DFT results

We ran r2SCAN+rVV10 on F-43m GaP(110) covered by Fm-3m Pd(110) (remark: this method failed a lab check: work of separation) and found that its ideal work of separation is 2.67 J/m^2.

We ran r2SCAN+rVV10 on P63/mmc Ru(10-10) on P-421c Pd4Se(100) and found that its ideal work of separation is 4.14 J/m^2, its shortest nearest-neighbor distance across the interface is 2.53 Å and its work function of Ru minus that of Pd4Se is -0.0178 eV.

When P63/mmc WSe2(0001) covered by P-3m1 Nd2O3(01-11), fit 2 is calculated with r2SCAN+rVV10, the ideal work of separation is 0.389 J/m^2, the shortest nearest-neighbor distance across the interface is 2.86 Å and the interface dipole Δ is -0.104 eV.

When Pbca ZnAs(001) on Pnma GeSe(100) is calculated with r2SCAN+rVV10, the ideal work of separation is 0.42 J/m^2, the shortest nearest-neighbor distance across the interface is 2.48 Å and the interface dipole Δ is 0.24 eV.

We ran r2SCAN+rVV10 on P63/mmc Ti2AlN(0001) on Im-3m Fe(111) and found that its ideal work of separation is 4.29 J/m^2, its shortest nearest-neighbor distance across the interface is 2.24 Å and its work function of Ti2AlN minus that of Fe is 1.08 eV.

When Pbam Bi2Al4O9(010) covered by P63/mmc LiO(10-12) is calculated with r2SCAN+rVV10, the ideal work of separation is 0.76 J/m^2, the shortest nearest-neighbor distance across the interface is 1.95 Å and the interface dipole Δ is -0.41 eV.

When P4/nmm PrOCl(001) on Pm-3m SrTiO3(100) is calculated with r2SCAN+rVV10, the ideal work of separation is 0.592 J/m^2, the shortest nearest-neighbor distance across the interface is 2.68 Å and the interface dipole Δ is -0.944 eV.

We ran r2SCAN+rVV10 on P4/nmm LaOF(101) covered by P-3m1 Pr2O3(01-11) and found that its ideal work of separation is 1.33 J/m^2, its shortest nearest-neighbor distance across the interface is 2.44 Å and its interface dipole Δ is -0.47 eV.

We ran r2SCAN+rVV10 on R-3 CaPdF6(01-12) on Cmcm Ta3N5(001), fit 2 and found that its ideal work of separation is 1.47 J/m^2, its shortest nearest-neighbor distance across the interface is 2.00 Å and its interface dipole Δ is 1.74 eV.

When Cmce Ba5Sb4(201) covered by Fm-3m Ag(111), fit 2 is calculated with r2SCAN+rVV10 (remark: this method failed a lab check: work of separation), the ideal work of separation is 1.20 J/m^2.

When the MgF2(101)–TiAl(101) interface is calculated with r2SCAN+rVV10 (remark: this method failed a lab check: a work of adhesion's change between two substrates), the ideal work of separation is 0.71 J/m^2, the metal–substrate work of adhesion Wa (not exceeding 2σ_metal) is 0.71 J/m^2 and the equilibrium wetting angle θeq is 131 °.

We ran r2SCAN+rVV10 on F-43m InAs(110) on F-43m CdSe(110) and found that its work of separation W_sep is 1.13 J/m^2, its distance between the closest film and substrate atoms is 2.60 Å and its interface dipole Δ is -0.21 eV.

We ran r2SCAN+rVV10 on I23 Bi12SiO20(110) covered by P42/nmc HfO2(100) and found that its ideal work of separation is 1.52 J/m^2, its shortest nearest-neighbor distance across the interface is 2.10 Å and its interface dipole Δ is -0.04 eV.

When Fd-3m C(100) covered by Pnma YFeO3(100) is calculated with r2SCAN+rVV10, the ideal work of separation is 2.20 J/m^2, the shortest nearest-neighbor distance across the interface is 1.42 Å and the interface dipole Δ is -1.08 eV.

We ran r2SCAN+rVV10 on I-42d CuInS2(110) covered by F-43m TbNiSb(110) and found that its ideal work of separation is 1.43 J/m^2, its shortest nearest-neighbor distance across the interface is 2.29 Å and its interface dipole Δ is -1.22 eV.

When Fm-3m CaO(100) covered by P-3m1 Sc2C(10-10), fit 2 is calculated with r2SCAN+rVV10 (remark: this method failed a lab check: work of separation), the ideal work of separation is 1.61 J/m^2.